First-principles data

According to strained cells' stresses (r2SCAN+rVV10), Sr₃BiN [#194] (temperature: 600, bands: hse06, carriers: holes, doping: 19) has an input longitudinal modulus for the AMSET calculation of 87 GPa.